Within r²SCAN and r²SCAN+rVV10, NH4AgWS4 (space group I-4) is found to have a maximum clamped-ion Pockels coefficient of 3.63 pm/V.
PbTiO₄ (space group I4₁md, #109) was studied in r2SCAN meta-GGA, where its maximum clamped-ion Pockels coefficient equals 0.30 pm/V.